Calculated properties

At the HSE06 (on a learned potential's structures, which DFT didn't relax again where its forces were small, with any size correction from that potential's own relaxations, and in HSE06's lattice) level, trirutile-type MgTa2O6 shows a V_O diffusion barrier E_mig for transport in all three directions at the HSE06 level of 1.44 eV.